ordered Hg$_{0.75}$Mg$_{0.25}$Se$_{0.25}$Te$_{0.75}$ (space group Pmm2) / DFT (PBEsol) / Hill shear modulus 12.69 GPa / VRH-averaged elastic modulus E 34.59 GPa / ν$_{H}$ 0.363 / speed of sound (longitudinal, polycrystalline) 2.922 km/s / polycrystalline transverse sound velocity 1.357 km/s / elastic Debye temperature θ$_{D}$ 142.2 K
Mo$_{2}$W$_{5}$ (space group R-3m) / PET-OMAD-S (machine-learned potential) / Hill shear modulus 111.9 GPa / VRH-averaged elastic modulus E 297.0 GPa / elastic stiffness coefficient c$_{11}$ 434.2 GPa / elastic stiffness coefficient c$_{12}$ 211.3 GPa / elastic stiffness coefficient c$_{13}$ 212.1 GPa / elastic stiffness coefficient c$_{33}$ 435.0 GPa
ZnHg3Ge2Te8 (space group C2) / PET-OMAD-S (machine-learned potential) / Hill shear modulus 16.10 GPa / VRH-averaged elastic modulus E 41.27 GPa / highest phonon frequency at q = 0 for the cell used in the calculation 224.9 1/cm / mixing energy relative to Hg$_{2}$GeTe$_{4}$ and Zn$_{2}$GeTe$_{4}$ in the I-4 structure 7.642 meV/atom / ν$_{H}$ 0.282 / speed of sound (longitudinal, polycrystalline) 2.749 km/s
RbLiHgSe$_{2}$ (space group I-4m2) / SevenNet-0 (machine-learned potential) / Hill shear modulus 8.14 GPa / VRH-averaged elastic modulus E 21.29 GPa / elastic stiffness coefficient c$_{11}$ 38.86 GPa / elastic stiffness coefficient c$_{12}$ 11.13 GPa / elastic stiffness coefficient c$_{13}$ 10.01 GPa / elastic stiffness coefficient c$_{33}$ 28.06 GPa
Hf$_{6}$VMoSi$_{4}$ (space group C2/m) / DFT (PBEsol) / Hill shear modulus 61.60 GPa / VRH-averaged elastic modulus E 163.0 GPa / highest phonon frequency at q = 0 for the cell used in the calculation 362.0 1/cm / mixing energy relative to Hf$_{3}$MoSi$_{2}$ and Hf$_{3}$VSi$_{2}$ in the Cmmm structure 2.139 meV/atom / ν$_{H}$ 0.323 / speed of sound (longitudinal, polycrystalline) 4.655 km/s
Mg$_{2}$InN (space group R-3m) / SevenNet-l3i5 (machine-learned potential) / Hill shear modulus 25.46 GPa / VRH-averaged elastic modulus E 66.86 GPa / elastic stiffness coefficient c$_{11}$ 153.1 GPa / elastic stiffness coefficient c$_{12}$ 56.73 GPa / elastic stiffness coefficient c$_{13}$ 20.66 GPa / elastic stiffness coefficient c$_{33}$ 77.54 GPa
Ag2HfWO6 (space group Fm-3m) / PET-OMat-S+D3(BJ) (machine-learned potential) / Hill shear modulus 79.02 GPa / VRH-averaged elastic modulus E 208.4 GPa / elastic stiffness coefficient c$_{11}$ 390.9 GPa / elastic stiffness coefficient c$_{12}$ 92.36 GPa / elastic stiffness coefficient c$_{44}$ 50.12 GPa / ν$_{H}$ 0.319
CsVN$_{2}$ (space group Fd-3m) / DFT (PBEsol) / Hill shear modulus 44.88 GPa / VRH-averaged elastic modulus E 118.9 GPa / ν$_{H}$ 0.325 / speed of sound (longitudinal, polycrystalline) 5.904 km/s / polycrystalline transverse sound velocity 3.008 km/s / elastic Debye temperature θ$_{D}$ 384.8 K
ordered Ta$_{1.5}$Nb$_{0.5}$CN (space group Pmm2) / PET-OMat-S (machine-learned potential) / Hill shear modulus 177.4 GPa / VRH-averaged elastic modulus E 445.7 GPa / ν$_{H}$ 0.256 / speed of sound (longitudinal, polycrystalline) 6.542 km/s / polycrystalline transverse sound velocity 3.747 km/s / elastic Debye temperature θ$_{D}$ 552.4 K
TiP$_{2}$O$_{6}$F$_{2}$ (space group P-3) / SevenNet-l3i5+D3(BJ) (machine-learned potential) / Hill shear modulus 21.58 GPa / VRH-averaged elastic modulus E 49.34 GPa / elastic stiffness coefficient c$_{11}$ 91.69 GPa / elastic stiffness coefficient c$_{12}$ -15.59 GPa / elastic stiffness coefficient c$_{13}$ 18.82 GPa / elastic stiffness coefficient c$_{33}$ 18.70 GPa
In2AlAs2Sb (space group Cm) / DFT (PBEsol) / Hill shear modulus 27.20 GPa / VRH-averaged elastic modulus E 69.98 GPa / ν$_{H}$ 0.286 / theoretical Vickers hardness (H$_{v}$, empirical model) 4.107 GPa / speed of sound (longitudinal, polycrystalline) 4.186 km/s / polycrystalline transverse sound velocity 2.290 km/s
LiVRuSi (space group F-43m), lattice parameters set to LiTaRuSi values / SG4 / Hill shear modulus 76.81 GPa / VRH-averaged elastic modulus E 190.9 GPa / elastic stiffness coefficient c$_{11}$ 188.8 GPa / elastic stiffness coefficient c$_{12}$ 90.97 GPa / elastic stiffness coefficient c$_{44}$ 104.0 GPa
NaB2NbO6 (space group R-3) / MACE-MPA-0 (machine-learned potential) / Hill shear modulus 32.57 GPa / VRH-averaged elastic modulus E 80.93 GPa / elastic stiffness coefficient c$_{11}$ 176.0 GPa / elastic stiffness coefficient c$_{12}$ 18.47 GPa / elastic stiffness coefficient c$_{13}$ 18.79 GPa / elastic stiffness coefficient c$_{33}$ 61.41 GPa
Zn$_{2}$Ge$_{3}$O$_{8}$ (space group C2/m) / MACE-MPA-0 (machine-learned potential) / Hill shear modulus 39.42 GPa / VRH-averaged elastic modulus E 107.9 GPa / ν$_{H}$ 0.369 / speed of sound (longitudinal, polycrystalline) 5.827 km/s / polycrystalline transverse sound velocity 2.656 km/s / elastic Debye temperature θ$_{D}$ 402.1 K
CuAl$_{4}$Si (space group R-3m) / PET-OMat-S (machine-learned potential) / Hill shear modulus 30.71 GPa / VRH-averaged elastic modulus E 81.72 GPa / elastic stiffness coefficient c$_{11}$ 128.6 GPa / elastic stiffness coefficient c$_{12}$ 62.01 GPa / elastic stiffness coefficient c$_{13}$ 53.16 GPa / elastic stiffness coefficient c$_{33}$ 129.9 GPa
ordered ZnSn$_{0.5}$Si$_{0.5}$AsP (space group P1) / MACE-MPA-0 (machine-learned potential) / Hill shear modulus 32.06 GPa / VRH-averaged elastic modulus E 83.56 GPa / highest phonon frequency at q = 0 for the cell used in the calculation 421.5 1/cm / mixing energy relative to Zn$_{2}$SnSiAs$_{4}$ and Zn$_{2}$SnSiP$_{4}$ in the I-4 structure -1.523 meV/atom / ν$_{H}$ 0.303 / speed of sound (longitudinal, polycrystalline) 5.041 km/s